Simulation summary

Ba2OsN4 [P21/m] | r2SCAN shifted to the HSE06 gap | n(0): 2.32 | optical dielectric constant: 5.36 | 589 nm refractive index: 2.45 | optical birefringence (λ → ∞): 0.046 | birefringence Δn at 589 nm: 0.062 | V-number: 11